First-principles data

DFT (PBEsol) run on Cs₄Ba₂Cl₄IBr₃ (space group Amm2) finished: unit cell volume = 1270 Å³, number of formula units Z = 2
r2SCAN meta-GGA run on LaRu₂Ge₂ (space group I4/mmm) finished: cell volume = 189.1 Å³, number of formula units Z = 2
HSE06 hybrid DFT run on CoAlF₅ (space group Immm) finished: unit cell volume = 163.5 Å³, number of formula units Z = 2
HSE06 hybrid DFT run on Ca2Sb2O7 (space group Imma) finished: unit-cell volume (Z = 4) = 557.9 Å³, volume per atom = 12.68 Å³